- AgCdF6 (space group P-1): r2SCAN shifted to the HSE06 gap calculated absorption onset relative to the band gap 0.13 eV, E_onset (direct absorption, α = 10/μm) 2.39 eV, direct-transition absorption coefficient α(589 nm) 6.9 per μm, η_max of an ideal 0.5 μm thick solar cell (direct transitions only) 18.4 %
- Th4CSe3 (01-15) surface (space group R-3m): r2SCAN meta-GGA electron work function 2.91 eV
- LaInGeS4 (space group P21): r2SCAN + SOC undoped Seebeck coefficient at 900 K in the density-of-states scattering model 259 μV K⁻¹
- NbWRuNi5 (space group Pmm2), -1% biaxial strain in the (001) plane: DFT (PBEsol) electronic density of states near the Fermi level (within about 0.2 eV) 1.229 states/eV per atom, elastic strain energy 2.428 meV atom⁻¹, average in-plane normal stress (+ tensile, − compressive) -3.110 GPa
- Ti9W4Co (space group P63/mmc): r2SCAN meta-GGA principal EFG component Vzz at the Co site 8.74 ×10²¹ V/m², EFG asymmetry parameter η at the Co site 0.00, size of the Co NMR quadrupolar coupling CQ 88.7 MHz, highest Co NQR frequency 19.0 MHz
- MnSnF6 (10-14) surface (space group R-3), top layer F, then F, from the bulk band edges: r2SCAN+U surface EA 5.12 eV
- MgZrN2 (space group Pnma): r2SCAN meta-GGA me* 0.62 m_0
- film of InGaN2(010) [wurtzite (10-10)] on Ta3N5(110): r2SCAN+rVV10 ideal work of separation (W_sep) 2.46 J/m^2, shortest film–substrate distance 2.11 Å, interface dipole -0.791 eV
- V4AuC2As (space group P-6m2): r2SCAN meta-GGA vanadium 3d density of states at the Fermi energy per eV per vanadium atom 1.08, gold 5d density of states at the Fermi energy per eV per gold atom 0.29, carbon 2p density of states at the Fermi energy per eV per carbon atom 0.075, arsenic 4s density of states at the Fermi energy per eV per arsenic atom 0.036, arsenic 4p density of states at the Fermi energy per eV per arsenic atom 0.17
- zircon-type lutetium vanadate (space group I41/amd), (001) biaxial strain, ε = +0.8%: HSE06 hybrid DFT lattice parameter along the a axis 7.092 Å, unit-cell parameter c 6.183 Å, crystal density 6.192 g cm⁻³, nearest-neighbor distance averaged over all atoms 1.794 Å, minimum distance from Lu to its nearest neighbors 2.286 Å, d_max from Lu to its first coordination shell 2.400 Å [measured: LuVO4 (zircon-type, I41/amd): a = 7.024, c = 6.229 Å (single crystal, 296 K, single-crystal X-ray diffraction), density = 6.266 g/cm³ (single crystal, 296 K, X-ray density, single-crystal X-ray diffraction)]
- Ni2HfSi (space group P63/mmc): r2SCAN meta-GGA principal EFG component Vzz at the Ni site -0.69 ×10²¹ V/m², EFG asymmetry parameter η at the Ni site 0.00, size of the Ni NMR quadrupolar coupling CQ 2.69 MHz, highest Ni NQR frequency 1.34 MHz, principal EFG component Vzz at the Hf site -12.6 ×10²¹ V/m², EFG asymmetry parameter η at the Hf site 0.00
- RbHB2P2O9 (space group P21/c): r2SCAN meta-GGA volume per atom 12.1 Å³/atom